Benchmark for rock-salt HfC (Fm-3m)

Formation energy: experiment: -208 kJ/mol, or -1.08 eV/atom (formation enthalpy, fcc metal sublattice, 298 K) | calculated: HSEsol -1.074 eV/atom; PBEsol -1.007 eV/atom; PBE -0.985 eV/atom; B3LYP -0.995 eV/atom; r2SCAN -1.097 eV/atom; PBE0 -1.025 eV/atom; HSE06, corrected for spin-orbit coupling -1.029 eV/atom; HSE06 -1.028 eV/atom; r2SCAN0 -1.123 eV/atom; BEEF-vdW, with its ensemble's spread -0.915 eV/atom; LDA -1.028 eV/atom; rMS-RPBEl -1.007 eV/atom; optB86b-vdW -1.078 eV/atom; PET-OMat-S (machine-learned potential) -1.006 eV/atom
Heat capacity at 300 K: experiment: 37.4 J/(mol K) (heat capacity, B1); 34.4 J/(mol K) (heat capacity, 298.15 K); 34.43 J/(mol K) (heat capacity, 298 K) | calculated: PBE 38.5 J/(K mol HfC); PBEsol 37.9 J/(K mol HfC); PET-OMAD-S (machine-learned potential) 38.74 J/(K mol HfC); r2SCAN 38.04 J/(K mol HfC); r2SCAN, quasi-harmonic to first order, at constant pressure, with the electrons' part, if any 38.2 J/(K mol HfC); first-order quasi-harmonic phonons in HSE06 (with r2SCAN's k-mesh correction) 38 J/(K mol HfC)
Lattice constant a: experiment: 4.648 Å (B1) | calculated: revTPSS 4.627 Å; PBE 4.652 Å; vdW-DF-cx 4.621 Å; LAK 4.671 Å; RPBE 4.678 Å; rVV10 4.682 Å; r2SCAN 4.634 Å; PBEsol 4.607 Å; r2SCAN0 4.639 Å; rev-vdW-DF2 4.635 Å; PBE0 4.642 Å; r2SCAN+rVV10 4.631 Å; LDA 4.578 Å; r2SCAN+D3 4.627 Å